Calculated properties

* TaAgSe2S (space group #36): DFT (PBEsol) energy of mixing from AgTaS3 and AgTaSe3 in the Cmcm structure 10.19 meV/atom